Calculations on Ag3Ga (Imm2) with r2SCAN yield an energy above hull (E_hull) of 23 meV per atom, an E_coh of 2.85 eV atom⁻¹, a total density of states (TDOS) at E_F of 0.26 per eV per atom, an unrenormalized Sommerfeld coefficient γ_0 of 2.44 mJ/(mol K²) and a density of 9.65 g cm⁻³.
With r2SCAN, we obtain for Pd5AuSb (palladium gold antimonide) (P4/mmm) an energy above hull (E_hull) of 37 meV per atom, an E_coh of 4.04 eV atom⁻¹, a total density of states (TDOS) at E_F of 0.43 per eV per atom, an unrenormalized Sommerfeld coefficient γ_0 of 7.14 mJ/(mol K²), a density of 11.85 g cm⁻³ and a formation energy with SOC of -0.253 eV atom⁻¹.
Calculations on intermetallic Zr3CoNi2Al3 (P-62m) with r2SCAN yield an energy above hull (E_hull) of 29 meV per atom, an E_coh of 5.26 eV atom⁻¹, a total density of states (TDOS) at E_F of 0.64 per eV per atom, an unrenormalized Sommerfeld coefficient γ_0 of 13.50 mJ/(mol K²) and a density of 6.21 g cm⁻³.
With r2SCAN, we obtain for intermetallic RhPdCuIn (F-43m) an energy above hull (E_hull) of 7 meV per atom, an E_coh of 4.31 eV atom⁻¹, a total density of states (TDOS) at E_F of 0.19 per eV per atom, an unrenormalized Sommerfeld coefficient γ_0 of 1.80 mJ/(mol K²) and a density of 10.81 g cm⁻³.
Calculations on Sr4Pt9Al13 (P-6m2) with r2SCAN yield an energy above hull (E_hull) of 0.0 meV per atom, an E_coh of 5.06 eV atom⁻¹, a total density of states (TDOS) at E_F of 0.41 per eV per atom, an unrenormalized Sommerfeld coefficient γ_0 of 25.0 mJ/(mol K²), a density of 8.39 g cm⁻³ and a formation energy with SOC of -1.011 eV atom⁻¹.
With r2SCAN, we obtain for intermetallic Fe2Ni2Ir5 (C2/m) an energy above hull (E_hull) of 82 meV per atom, an E_coh of 6.06 eV atom⁻¹, a total density of states (TDOS) at E_F of 0.87 per eV per atom, an unrenormalized Sommerfeld coefficient γ_0 of 18.45 mJ/(mol K²), a density of 16.7 g cm⁻³ and a formation energy with SOC of -0.036 eV atom⁻¹.
With r2SCAN, we obtain for intermetallic CaCu3Al2 (Cmmm) an energy above hull (E_hull) of 12 meV per atom, an E_coh of 3.79 eV atom⁻¹, a total density of states (TDOS) at E_F of 0.37 per eV per atom, an unrenormalized Sommerfeld coefficient γ_0 of 5.28 mJ/(mol K²) and a density of 4.91 g cm⁻³.
Calculations on intermetallic Ti2Rh9Pd (P4/mmm) with r2SCAN yield an energy above hull (E_hull) of 31 meV per atom, an E_coh of 5.63 eV atom⁻¹, a total density of states (TDOS) at E_F of 0.87 per eV per atom, an unrenormalized Sommerfeld coefficient γ_0 of 24.5 mJ/(mol K²) and a density of 11.17 g cm⁻³.
With r2SCAN, we obtain for intermetallic Y2Ru2In (Immm) an energy above hull (E_hull) of 25 meV per atom, an E_coh of 5.08 eV atom⁻¹, a total density of states (TDOS) at E_F of 0.68 per eV per atom, an unrenormalized Sommerfeld coefficient γ_0 of 7.95 mJ/(mol K²) and a density of 7.67 g cm⁻³.
With r2SCAN+rVV10, we obtain for AuGaTe4 (gold gallium telluride) (C2/m) an energy above hull (E_hull) of 86 meV per atom, an E_coh of 2.92 eV atom⁻¹, a total density of states (TDOS) at E_F of 0.35 per eV per atom, an unrenormalized Sommerfeld coefficient γ_0 of 4.92 mJ/(mol K²), a density of 8.05 g cm⁻³ and a formation energy with SOC of -0.115 eV atom⁻¹.
With r2SCAN+U, we obtain for V6O7F5 (C2) an energy above hull (E_hull) of 29 meV per atom, a total density of states (TDOS) at E_F of 0.21 per eV per atom, an unrenormalized Sommerfeld coefficient γ_0 of 9.0 mJ/(mol K²) and a density of 4.40 g cm⁻³.
With r2SCAN, we obtain for SrCu4Sn12 (Im-3) an energy above hull (E_hull) of 86 meV per atom, an E_coh of 3.35 eV atom⁻¹, a total density of states (TDOS) at E_F of 0.41 per eV per atom, an unrenormalized Sommerfeld coefficient γ_0 of 16.3 mJ/(mol K²), a density of 7.13 g cm⁻³ and a formation energy with SOC of -0.027 eV atom⁻¹.
Calculations on BaEuAg2Se2F2 (P4mm) with r2SCAN yield an energy above hull (E_hull) of 20 meV per atom, an E_coh of 4.33 eV atom⁻¹, a total density of states (TDOS) at E_F of 0.15 per eV per atom, an unrenormalized Sommerfeld coefficient γ_0 of 2.80 mJ/(mol K²) and a density of 6.89 g cm⁻³.
With r2SCAN, we obtain for intermetallic Mg3Zn2Ga3 (Cmcm) an energy above hull (E_hull) of 38 meV per atom, an E_coh of 2.20 eV atom⁻¹, a total density of states (TDOS) at E_F of 0.29 per eV per atom, an unrenormalized Sommerfeld coefficient γ_0 of 5.44 mJ/(mol K²) and a density of 4.73 g cm⁻³.
Calculations on intermetallic Ca2Zn7Ga (P-4m2) with r2SCAN yield an energy above hull (E_hull) of 33 meV per atom, an E_coh of 2.02 eV atom⁻¹, a total density of states (TDOS) at E_F of 0.39 per eV per atom, an unrenormalized Sommerfeld coefficient γ_0 of 9.3 mJ/(mol K²) and a density of 5.43 g cm⁻³.
With r2SCAN, we obtain for La2Mg4CuAg (Amm2) an energy above hull (E_hull) of 4 meV per atom, an E_coh of 2.88 eV atom⁻¹, a total density of states (TDOS) at E_F of 0.56 per eV per atom, an unrenormalized Sommerfeld coefficient γ_0 of 10.48 mJ/(mol K²) and a density of 4.64 g cm⁻³.
Calculations on BaLaRh2N2 (barium lanthanum rhodium nitride) (P-4m2) with r2SCAN yield an energy above hull (E_hull) of 0.0 meV per atom, an E_coh of 5.24 eV atom⁻¹, a total density of states (TDOS) at E_F of 0.33 per eV per atom, an unrenormalized Sommerfeld coefficient γ_0 of 4.68 mJ/(mol K²) and a density of 7.30 g cm⁻³.
With r2SCAN, we obtain for La2Bi2O7 (lanthanum bismuth oxide) (Fd-3m) an energy above hull (E_hull) of 59 meV per atom, an E_coh of 5.23 eV atom⁻¹, a total density of states (TDOS) at E_F of 0.49 per eV per atom, an unrenormalized Sommerfeld coefficient γ_0 of 12.8 mJ/(mol K²), a density of 7.70 g cm⁻³ and a formation energy with SOC of -2.205 eV atom⁻¹.
With r2SCAN, we obtain for NaY2Se3 (sodium yttrium selenide) (Immm) an energy above hull (E_hull) of 9 meV per atom, an E_coh of 4.81 eV atom⁻¹, a total density of states (TDOS) at E_F of 0.30 per eV per atom, an unrenormalized Sommerfeld coefficient γ_0 of 4.26 mJ/(mol K²) and a density of 4.97 g cm⁻³.
With r2SCAN, we obtain for Pd3Pt2Cu3 (Immm) an energy above hull (E_hull) of 26 meV per atom, an E_coh of 4.52 eV atom⁻¹, a total density of states (TDOS) at E_F of 0.70 per eV per atom, an unrenormalized Sommerfeld coefficient γ_0 of 13.20 mJ/(mol K²), a density of 13.49 g cm⁻³ and a formation energy with SOC of -0.100 eV atom⁻¹.
Calculations on TaRhCu (Ama2) with r2SCAN yield an energy above hull (E_hull) of 38 meV per atom, an E_coh of 6.08 eV atom⁻¹, a total density of states (TDOS) at E_F of 0.41 per eV per atom, an unrenormalized Sommerfeld coefficient γ_0 of 2.94 mJ/(mol K²), a density of 13.24 g cm⁻³ and a formation energy with SOC of -0.324 eV atom⁻¹.
With r2SCAN, we obtain for Ag3F4 (I4/mmm) an energy above hull (E_hull) of 61 meV per atom, an E_coh of 2.91 eV atom⁻¹, a total density of states (TDOS) at E_F of 0.57 per eV per atom, an unrenormalized Sommerfeld coefficient γ_0 of 9.38 mJ/(mol K²) and a density of 6.39 g cm⁻³.
With r2SCAN, we obtain for Mg6Ni16Si7 (Fm-3m) an energy above hull (E_hull) of 0.0 meV per atom, an E_coh of 4.58 eV atom⁻¹, a total density of states (TDOS) at E_F of 0.58 per eV per atom, an unrenormalized Sommerfeld coefficient γ_0 of 39.7 mJ/(mol K²) and a density of 6.05 g cm⁻³.
Calculations on Sr2GaSbP (P2_1/m) with r2SCAN+rVV10 yield an energy above hull (E_hull) of 96 meV per atom, an E_coh of 3.62 eV atom⁻¹, a total density of states (TDOS) at E_F of 0.43 per eV per atom, an unrenormalized Sommerfeld coefficient γ_0 of 5.05 mJ/(mol K²), a density of 4.42 g cm⁻³ and a formation energy with SOC of -0.972 eV atom⁻¹.
Calculations on LaIr2Al2 (P4/nmm) with r2SCAN yield an energy above hull (E_hull) of 0.0 meV per atom, an E_coh of 6.04 eV atom⁻¹, a total density of states (TDOS) at E_F of 0.41 per eV per atom, an unrenormalized Sommerfeld coefficient γ_0 of 4.85 mJ/(mol K²), a density of 10.15 g cm⁻³ and a formation energy with SOC of -0.951 eV atom⁻¹.
Calculations on intermetallic Ti2VZn (P4/mmm) with r2SCAN yield an energy above hull (E_hull) of 23 meV per atom, an E_coh of 3.99 eV atom⁻¹, a total density of states (TDOS) at E_F of 0.64 per eV per atom, an unrenormalized Sommerfeld coefficient γ_0 of 6.04 mJ/(mol K²) and a density of 5.60 g cm⁻³.
Calculations on intermetallic WPt9Al2 (P4/mmm) with r2SCAN yield an energy above hull (E_hull) of 28 meV per atom, an E_coh of 6.09 eV atom⁻¹, a total density of states (TDOS) at E_F of 0.49 per eV per atom, an unrenormalized Sommerfeld coefficient γ_0 of 13.8 mJ/(mol K²), a density of 18.43 g cm⁻³ and a formation energy with SOC of -0.540 eV atom⁻¹.
With r2SCAN, we obtain for Ti3CrRu4 (P4/mmm) an energy above hull (E_hull) of 51 meV per atom, an E_coh of 5.92 eV atom⁻¹, a total density of states (TDOS) at E_F of 0.33 per eV per atom, an unrenormalized Sommerfeld coefficient γ_0 of 6.16 mJ/(mol K²) and a density of 8.78 g cm⁻³.
With r2SCAN, we obtain for intermetallic Cu5AuAl2 (Pbam) an energy above hull (E_hull) of 21 meV per atom, an E_coh of 3.96 eV atom⁻¹, a total density of states (TDOS) at E_F of 0.29 per eV per atom, an unrenormalized Sommerfeld coefficient γ_0 of 5.44 mJ/(mol K²), a density of 9.15 g cm⁻³ and a formation energy with SOC of -0.210 eV atom⁻¹.
With r2SCAN, we obtain for FeAm4OS6 (P6_3mc) an energy above hull (E_hull) of 77 meV per atom, an E_coh of 4.77 eV atom⁻¹, a total density of states (TDOS) at E_F of 0.90 per eV per atom, an unrenormalized Sommerfeld coefficient γ_0 of 25.4 mJ/(mol K²), a density of 8.40 g cm⁻³ and a formation energy with SOC of -1.951 eV atom⁻¹.
With r2SCAN, we obtain for Y4ZrIr5 (P4/mmm) an energy above hull (E_hull) of 19 meV per atom, an E_coh of 6.66 eV atom⁻¹, a total density of states (TDOS) at E_F of 0.37 per eV per atom, an unrenormalized Sommerfeld coefficient γ_0 of 8.8 mJ/(mol K²), a density of 11.96 g cm⁻³ and a formation energy with SOC of -0.857 eV atom⁻¹.
Calculations on intermetallic Mg12ZnIn3 (P4/mmm) with r2SCAN yield an energy above hull (E_hull) of 15 meV per atom, an E_coh of 1.91 eV atom⁻¹, a total density of states (TDOS) at E_F of 0.35 per eV per atom, an unrenormalized Sommerfeld coefficient γ_0 of 13.4 mJ/(mol K²) and a density of 3.37 g cm⁻³.